Computed values

| Formula | Space group | Functional | Result |
|---|---|---|---|
| TiZrSi | No. 129 | HISS | calculated E_gap 0.00 eV |
| Sn2Mg3Sr | No. 12 | r2SCAN | average Bader volume per Sr atom 22.6 Å^3; average Bader volume per Mg atom 10.1 Å^3; average Bader volume per Sn atom 56.1 Å^3 |